formula; space group; case; theory; remark; magnetic moment [μB per atom]
tetragonal NaMnAsO4; No. 82; -; r²SCAN+SOC; -; 0.7
rhombohedral MgVCrCuZnSn; No. 166; -; r2SCAN; -; 0.0
tetragonal Sr2Ni3IrGe4; No. 115; -; r2SCAN; -; 0.0
triclinic BGGS; No. 1; -; HSE06; -; 0.0
monoclinic Rb8Ru3O8; No. 12; -; r²SCAN+rVV10; -; 0.1
trigonal TiMoS3Te; No. 156; -; LDA; -; 0.0
SrMn2As2; P-3m1; -; PBE+D3; in its own antiferromagnetic order; 0.0
rhombohedral V3Mn3Si2; No. 155; -; r2SCAN; -; 0.3
La4Sn5Si2; Pmm2; -; r2SCAN; -; 0.0
tetragonal Ti5Rh4Ga; No. 123; -; r2SCAN; -; 0.1
monoclinic NaTmZrSe4; No. 13; -; r²SCAN+rVV10; 4f moments left out; 0.0
hexagonal Co4PdCu; No. 174; [11-20] axis strained uniaxially by -0.8%; PBEsol+SOC; -; 1.2